| Compound | Symmetry | Functional | Result |
|---|---|---|---|
| TaNb2Rh | P42/mmc | r2SCAN meta-GGA | mean Bader charge on tantalum atoms 0.54 e; mean Bader charge on niobium atoms 0.64 e; mean Bader charge on rhodium atoms -1.82 e |
| Y₅ScIn₃ | P-62m | r2SCAN meta-GGA | mean Bader charge on yttrium atoms 1.26 e; mean Bader charge on scandium atoms 0.81 e; mean Bader charge on indium atoms -2.37 e |
| LuRhF₆ | Fm-3m | r2SCAN meta-GGA | mean Bader charge on lutetium atoms 2.40 e; mean Bader charge on rhodium atoms 1.78 e; mean Bader charge on fluorine atoms -0.70 e |
| Ba₃ScGa₂O₈ | C2/m | r2SCAN meta-GGA | mean Bader charge on barium atoms 1.59 e; mean Bader charge on scandium atoms 2.11 e; mean Bader charge on gallium atoms 1.86 e; mean Bader charge on oxygen atoms -1.32 e |